When the orthorhombic Gd₃NbO₇(010)/cubic MgS(100) heterojunction is calculated with r2SCAN+rVV10 with HSE06 band edges (remark: 4f levels left out), the valence offset (film less substrate) is -0.165 eV and the conduction offset (film less substrate) is 0.260 eV.

We ran PBEsol on orthorhombic Ba₃O₉Ti₂Zr (Amm2) ((001)-plane biaxial strain: +1%, cell clamped out of plane) and found that its calculated band gap is 2.1 eV.

When Bi2ZnCoO6 (R3) is calculated with r2SCAN+U shifted to the HSE06 gap, the calculated onset above band gap is 0.20 eV, the onset of direct absorption at 10 per μm is 1.12 eV, the direct absorption at 589 nm is 16 per μm and the efficiency of an ideal solar cell 0.5 μm thick by direct absorption is 20.3 %.

We ran rev-vdW-DF2 on trigonal AuP₂ScSe₆ (P3̄1c) and found that its mean electron mass is 0.23 electron masses.

We ran r²SCAN on CaLaCuZn (F-43m) and found that its elastic constant (C11) is 78.8 GPa, its elastic constant (C12) is 32.7 GPa and its elastic constant (C44) is 25.9 GPa.

We ran PBEsol on trigonal BaBrO₆Rh (P312) and found that its shear modulus (Hill average) is 40.91 GPa, its Young's modulus (Hill average) is 107.3 GPa, its elastic constant C11 is 186.3 GPa, its elastic constant C12 is 89.13 GPa, its elastic constant C13 is 51.56 GPa and its elastic constant C33 is 125.4 GPa.

We ran r2SCAN+D3(BJ) on a 2D sheet of rhombohedral AgBiP₂Se₆ (R3̄) (2L) and found that its cleavage energy is 0.3 J/m².

When cubic Ba₂O₆PdZr (Fm3̄m) is calculated with r²SCAN, the highest phonon frequency is 758 cm-1, the mean phonon frequency is 307 cm-1, the Debye temperature of the mean phonon frequency is 590 K, the widest phonon gap is 102 cm-1, the zero point energy is 57.2 meV/atom and the isochoric specific heat at 298 K is 0.357 J/(g K).